Calculated properties

F-43m InSb(110) on Pnma SrCO3(001) / r2SCAN+rVV10 with HSE06 band edges / hole barrier from the film into the substrate 1.67 eV / electron barrier from the substrate into the film -4.64 eV
Pt₂RaS₄ (P2₁/m) / DFT (r2SCAN) / conduction-band density-of-states effective mass 2.2 m₀ / conduction band effective density of states Nc at 300 K 8.4e+19 cm⁻³ / gap to the next-higher conduction band 0.40 eV / effective mass (holes) 1.8 m₀ / hole DOS effective mass 3.1 m₀ / effective density of states for holes at T = 300 K 1.4e+20 cm⁻³
Cs2CdSn3Se8 (P212121), Cd vacancy, in the growth that favours it most / r2SCAN+rVV10 with HSE06 band edges (remark: further charges may be stable) / defect formation energy with EF halfway between the VBM and CBM 1.04 eV
Ge₂Mg₂SrZn₂ (R3̄m) / DFT (r2SCAN) / (ρλ)_max (worst transport axis) 44.9 ×10⁻¹⁶ Ω m²
rock-salt lead monoselenide, lanthanum on the lead site / DD-RSH-CAM (remark: further charges may be stable) / charge-state transition level (0/+1) referenced to the VBM 0.53 eV / charge-state transition level (0/+1) under the CBM 0.00 eV
Mn₁₁O₁₆Zn (C222) / r2SCAN+U / volume per atom 11.2 Å³/atom
Al2GeSe (I-42d), B on Ge's site / hybrid DFT (HSE06) / charge-state transition level (-1/0) referenced to the VBM 0.05 eV / charge-state transition level (-1/0) under the CBM 1.76 eV
Mn₂SSe₃ (Pm) / r2SCAN+rVV10 / S rms displacement from equilibrium along a, ⟨u_a²⟩^(1/2), at 298 K 0.093 Å / rms displacement of S along the b axis at 298 K 0.090 Å / S c-axis RMS displacement at 298 K 0.110 Å
CoGa(110) [Pm3̄m]/Mg₃NF₃(100) [Pm3̄m] interface / r2SCAN+rVV10 / shortest interfacial contact distance 2.21 Å / interface dipole Δ 1.85 eV
copper(II) tantalate (CuTa₂O₆) (C2/m) / DFT (r2SCAN) / electron effective mass in a direction tilted 19 degrees from the perpendicular to the ab plane 2.7 m₀ / effective electron mass in the b direction 6.5 m₀ / effective electron mass at 19° to the a direction 31 m₀
CrB-type AlHf (Cmcm) / DFT (r2SCAN) / interband contribution to ε2 at 0.5 eV 30 / interband contribution to ε2 at 0.75 eV 24 / interband contribution to ε2 at 1 eV 22 / interband contribution to ε2 at 1.25 eV 18 / interband contribution to ε2 at 1.5 eV 17 / interband contribution to ε2 at 2 eV 17
LiIn2PaS6 (R3) / hybrid DFT (HSE06) / computed Eg 2.64 eV
AgGeO₅Sn (C2/c) / DFT (r2SCAN) / average partial charge on silver by Bader partitioning 1.06 e / average partial charge on tin by Bader partitioning 2.64 e / average partial charge on germanium by Bader partitioning 2.48 e / average partial charge on oxygen by Bader partitioning -1.24 e
O₆Sc₂W (P4₂/mnm) / DFT (r2SCAN) / computed minimum vertical gap between the valence and conduction bands 2.91 eV
BiFeO₃(112̄0) [R3c]/BaMg₂Sb₂(101̄1) [P3̄m1] interface / r2SCAN+rVV10 / shortest interfacial contact distance 1.93 Å
dicalcium ruthenate (Ca₂RuO₄) (Pbca) / DFT (r2SCAN) / electric field gradient Vzz at Ca 2.73 ×10²¹ V/m² / η of the EFG at Ca 0.81 / magnitude of the Ca quadrupole coupling constant 2.69 MHz / highest pure quadrupole resonance frequency of calcium 0.535 MHz / electric field gradient Vzz at Ru 9.51 ×10²¹ V/m² / η of the EFG at Ru 0.10
B₄BaBi₂O₁₀ (P2₁/c), hole trapped by its own lattice distortion / DFT (r2SCAN) / self-trapping energy 0.51 eV / Et − Ev 1.70 eV / lattice deformation energy 1.19 eV
FS₂TlZr (P2₁/m) / r2SCAN shifted to the HSE06 gap / refractive index at 589 nm normal to the bc plane 2.30 / index of refraction along c at a wavelength of 589 nm 2.87 / b-axis refractive index at 589 nm 2.98
Ca₃In₂O₆ (Pmc2₁) / DFT (r2SCAN) / modulus of rigidity (G) 60 GPa / tensile modulus 156 GPa
glassy tantalum gallium bismuth oxide (Ta₀.₆₉Ga₀.₂₆Bi₀.₀₅O₂.₁₉) / r2SCAN+rVV10 (remark: a learned potential made the glass) / electronic dielectric constant εel 4.10 / static relative permittivity 17.5
P63/mmc TaS2(0001) on Pnma Ca2Ge(100) / r2SCAN+rVV10 (remark: this method failed a lab check: work of separation) / interfacial work of separation 1.68 J m⁻²
Au₂BaS₂ (I4₁/amd), Au–Ba antisite pair, charge: 0 / r2SCAN+rVV10 / ΔE for site exchange of a nearby atom pair 2.37 eV
AgAu₄In (C2/m) / DFT (r2SCAN) (remark: metallic, and in good metals electrons carry most of the heat) / κe (Wiedemann–Franz, 300 K) 88 W/(m K) / ratio of bulk to shear moduli (K/G) 7.20 / longitudinal sound velocity vL 3.13 km/s / speed of sound (transverse waves) 1.07 km/s / mean sound velocity vm 1.22 km/s / Debye temperature TD 138 K / κL,min 0.43 W/(m K)
AlB₄Ti (P6/mmm), superlattice, 2/2 stacking / DFT (r2SCAN) / heat of formation -0.55 eV atom⁻¹
O₇Ta₂Ti (Cm) / r2SCAN+rVV10 / heat of formation -3.18 eV atom⁻¹
Mg2GeO4 (Fd-3m), on the lattice of Mg2SiO4 / PBE0 / computed Eg 6.45 eV [observed: Mg2GeO4 (spinel, Fd-3m): optical gap 5.1 eV (film, spectroscopic ellipsometry)]
AuZr₂ (C2/m) / DFT (r2SCAN) / density of states at the Fermi energy including spin-orbit interaction 0.48 per eV per atom
Cd₈S₅Te₃ (Cm), neutral tellurium monovacancy (site 3 of 3), 32-atom host supercell, chemical potentials taken from the elemental phases / DFT (r2SCAN) / formation energy 2.26 eV
NiPdSi (Pnma) / DFT (r2SCAN) / modulus of rigidity (G) 66 GPa / tensile modulus 178 GPa
CuYZn₄ (Pmma) / DFT (r2SCAN) / per-atom electron population of the occupied Y(4d) states 2.8 / occupied Y 4d band center relative to the Fermi level -1.99 eV / per-atom electron population of the occupied Cu(3d) states 9.8 / occupied Cu 3d band center relative to the Fermi level -3.53 eV / per-atom electron population of the occupied Zn(3d) states 10 / occupied Zn 3d band center relative to the Fermi level -7.36 eV
Ca2PaPuN4 (P2/m) / DFT (r2SCAN) / magnetic moment on the protactinium atom 0.11 μ_B / magnetic moment on the plutonium atom 4.23 μ_B
Ca₂NbO₆Rh (P2₁/c) / DFT (r2SCAN) / conduction-band density-of-states effective mass 1.4 m₀ / conduction band effective density of states Nc at 300 K 4.1e+19 cm⁻³ / gap to the next-higher conduction band 0.00 eV / effective mass (holes) 4.4 m₀ / hole DOS effective mass 13 m₀ / effective density of states for holes at T = 300 K 1.1e+21 cm⁻³